crystal & method & remark & formation energy [eV/atom] \\
\hline
amorphous 82SiO$_{2}$-12SrO-6MgO (mol%) & r2SCAN & a learned potential made the glass & -2.971 \\
a-Ge$_{29}$Si$_{20}$Se$_{51}$ & r2SCAN+D3 & a learned potential made the glass & -0.182 \\
amorphous Si95Al5 oxide & r2SCAN & a learned potential made the glass & -2.914 \\
amorphous Si75Ta16Ti9 oxynitride with 39% N & r2SCAN & a learned potential made the glass & -2.098 \\
a-Si$_{0.64}$Y$_{0.3}$Ti$_{0.06}$O$_{0.925}$N$_{0.617}$ & r2SCAN & a learned potential made the glass & -2.392 \\
amorphous As60Se40 & r2SCAN+D3 & a learned potential made the glass & 0.0274 \\
amorphous 96.9SiO$_{2}$-3.1Sc$_{2}$O$_{3}$ (mol%) & r2SCAN & a learned potential made the glass & -2.951 \\
amorphous Al39Si39La22 oxynitride with 34% N & r2SCAN & a learned potential made the glass & -2.518 \\
amorphous 60.1SiO$_{2}$-23.8Y$_{2}$O$_{3}$-16.1Al$_{2}$O$_{3}$ (mol%) & r2SCAN & a learned potential made the glass & -3.275 \\
amorphous 92.5SiO$_{2}$-7.5Sc$_{2}$O$_{3}$ (mol%) & r2SCAN & a learned potential made the glass & -2.992 \\